{"formula": "BaAg2SnSe3S", "sg": "P1", "xc": "HSE06 with spin–orbit coupling", "undoped conductivity over relaxation time (best conducting, 600 K) [×10¹⁸ per Ω m s]": 0.00023, "undoped conductivity over relaxation time (best conducting, 900 K) [×10¹⁸ per Ω m s]": 0.010, "undoped conductivity over relaxation time (second, 600 K) [×10¹⁸ per Ω m s]": 0.00019, "undoped conductivity over relaxation time (second, 900 K) [×10¹⁸ per Ω m s]": 0.0082, "undoped conductivity over relaxation time (third, 600 K) [×10¹⁸ per Ω m s]": 0.00011, "undoped conductivity over relaxation time (third, 900 K) [×10¹⁸ per Ω m s]": 0.0046}
{"formula": "B-type yttrium(III) oxide", "xc": "r²SCAN", "rms displacement along one axis at 298 K (Y) [Å]": 0.068, "rms displacement along one axis at 298 K (O) [Å]": 0.082}
{"formula": "Zr3ON", "sg": "C2/m", "case": "spin-orbit: if heavy", "xc": "r²SCAN with the coupling to phonons", "Sommerfeld coefficient γ in r2SCAN, with any correction for spin-orbit coupling [mJ/(mol K²)]": 8.81}
{"formula": "Ca4Ta6O19", "sg": "I23", "xc": "r²SCAN", "static permittivity": 36.9}
{"formula": "Sr2CdZnO2Te2", "sg": "P3m1", "xc": "HSEsol", "mean electron mass [m_e]": 0.23}
{"formula": "LuGa2Al4P7", "sg": "Imm2", "xc": "GGA-PBEsol", "hole mass (harmonic mean over directions) [m_e]": 0.491}
{"formula": "Cs2LiAlCl6", "sg": "Fm-3m", "xc": "GGA-PBEsol", "bulk modulus [GPa]": 25}
{"formula": "PbNb5Se8", "sg": "C2/m", "xc": "r²SCAN", "nearest neighbours (Nb–Se) [Å]": 2.51, "nearest neighbours (Pb–Se) [Å]": 3.29}
{"formula": "BaCa3Zn4", "sg": "P4/mmm", "xc": "r²SCAN", "unscreened plasma energy of free electrons [eV]": 4.40, "least unscreened plasma energy over polarisations [eV]": 4.28, "lowest plasmon [eV]": 9.22, "plasmonic quality −ε1/ε2 at 633 nm": 0.45, "sunlight absorbed by an opaque piece [%]": 32, "daylight through a 10 nm film [%]": 36}
{"formula": "YHf4Ir5", "sg": "P4/mmm", "xc": "r²SCAN", "interband ε2 (0.5 eV)": 52, "interband ε2 (0.75 eV)": 39, "interband ε2 (1 eV)": 47, "interband ε2 (1.25 eV)": 25, "interband ε2 (1.5 eV)": 16, "interband ε2 (2 eV)": 9.9}
{"formula": "C6H6CeNO8S", "sg": "P-1", "xc": "HSE06", "electronic permittivity": 2.86, "refractive index": 1.69, "birefringence": 0.267, "reflectance below the gap": 0.066, "electronic polarisability [Å³ per formula unit]": 21.9}
{"formula": "Mg2SiO4 (dimagnesium silicate)", "sg": "P-3m1", "case": "aluminum-on-silicon substitution", "xc": "r²SCAN with HSE06 band edges", "remark": "further charges may be stable", "emission width at 300 K (electron capture at charge 0) [eV]": 0.78}